Simulation summary

triclinic Ba2AgC (P1) was studied in r²SCAN (remark: the magnetic order is undecided), where its net spin moment equals 0.02 μB per atom.

orthorhombic SrIn2GeO6 (Fdd2) was studied in r²SCAN, where its formation energy from the elements equals -2.16 eV per atom.

tetragonal Au2In3Sn (P-4m2) was studied in r2SCAN+SOC, where its formation energy from the elements equals -0.27 eV per atom.

Within r2SCAN+rVV10, orthorhombic Rb2AgVSe4 (Fddd) (T = 300 K) is found to have a cubic anharmonicity of the forces at classical thermal amplitudes as a percentage of the harmonic term of 22, a four-phonon scattering as a percentage of all scattering of heat-carrying phonons of 28 and a coherences' conductivity κC as a percentage of total lattice thermal conductivity of 28.

Ga5N3P2 (R-3m) was studied in AM05, where its density of electronic states g(E) within roughly 0.2 eV on either side of the Fermi level equals 0.225 states/eV per atom.

Within HSE, a vacancy on the Se sublattice in monoclinic Bi2O2Se (bismuth oxyselenide) (C2/c) (remark: further charges may be stable; From another starting structure this defect rearranged the whole cell, so a lower form exists, its energies are upper limits, and its levels may be wrong) is found to have a charge-state transition level (2+/+) referenced to the VBM of 1.61 eV, a charge-state transition level (2+/+) under the CBM of 0.00 eV, a charge-state transition level (+/0) referenced to the VBM of 1.61 eV and a charge-state transition level (+/0) under the CBM of 0.00 eV.

Within r²SCAN, Bi4Ti3O12 (Pc) is found to have a single-crystal elastic constant C46 of 3.8 GPa.

trigonal Bi4SnTe7 (P-3m1) was studied in r2SCAN+rVV10, where its ab-plane effective electron mass equals 0.19 m0 and its electron effective mass along c equals 1.5 m0.

Within v2-sregTM, MnPt3 (P4/mmm) is found to have a density of electronic states g(E) within roughly 0.4 eV on either side of the Fermi level of 0.858 states/eV per atom and a largest atomic spin magnetic moment of 3.447 μ_B. As measured, MnPt3 (Pm-3m) has an ordered moment of 3.6 μB (for Mn).

Within r²SCAN, orthorhombic SrZr5N7 (Cmcm) is found to have a plasma frequency of 2.36 eV, a root-mean-square Fermi velocity of 4.59 ×10⁵ m/s, a ρ0 × λ of 48.7 ×10⁻¹⁶ Ω m², a smallest intraband plasma frequency of 0.45 eV, a largest principal plasma frequency of 3.73 eV and a resistivity–mean free path product along the best axis of 20.9 ×10⁻¹⁶ Ω m².

Within r²SCAN, YScMnNiIr (C2) is found to have a mass density of 7.98 g/cm^3, an energy relative to competing phases of 59 meV per atom, an atomisation energy per atom of 5.20 eV per atom and a Fermi-level density of states of 0.63 per eV per atom.

Within r²SCAN, the (201) surface of MnAl3 (P42/mnm) is found to have an E_surf of 1.53 J/m^2.

Within RPA+ on r2SCAN's orbitals, Mn_i migration in anatase titanium dioxide (q=+3, unpaired electrons: 4) (remark: this method missed its lab check) is found to have a 3D migration barrier of 0.99 eV.

orthorhombic NiPd5Ga2 (Pbam) was studied in r²SCAN, where its average net Bader charge per Ni atom equals 0.30 e, its average net Bader charge per Pd atom equals -0.33 e and its average net Bader charge per Ga atom equals 0.68 e.

Within HSE, the (11-20) surface of CdGa4Sb4S (R3m) (6.4 Å film) is found to have an E_surf of 0.51 J/m^2.

Within r²SCAN, trigonal CoCuAl3 (P3m1) is found to have a formation energy from the elements of -0.37 eV per atom.